According to sX-LDA, the (110) fergusonite lutetium orthoniobate surface (14.0 Å thick film) has a surface ionization energy of 6.8 eV.
According to DFT (r2SCAN), the (110) surface of LiLa4CuO8 (space group Cmmm) has a surface ionization energy of 3.5 eV.
According to r2SCAN+U, the (01-12) surface of CaMoF6 (space group R-3) (ending in F over 2 F, from the bulk band edges) has a surface ionization energy of 7.3 eV.
At the DFT (r2SCAN) level, the (131) Y2Hf3N6 surface (space group C2/m) shows a surface ionization energy of 3.7 eV.
According to DFT (r2SCAN), the (010) surface of Si3O3N2 (space group Cc) has a surface ionization energy of 6.6 eV.
According to hybrid DFT (HSE06), the (110) chalcopyrite magnesium silicon arsenide surface (top layer As, then MgSi, from the bulk band edges) has a surface ionization energy of 5.5 eV.
At the r2SCAN+U level, the (100) Cs3NiF7 surface (space group P4/mbm) (top layer Cs, then F, from the bulk band edges) shows a surface ionization energy of 6.1 eV.
According to DFT (r2SCAN), the (10-14) surface of NaVO2 (space group R-3m) has a surface ionization energy of 2.6 eV.
According to DFT (r2SCAN), the (001) ordered ZnSe0.2S0.8 surface (space group I-4m2) (top layer a half layer of Zn, then S, Zn and Se, from the bulk band edges) has a surface ionization energy of 5.7 eV.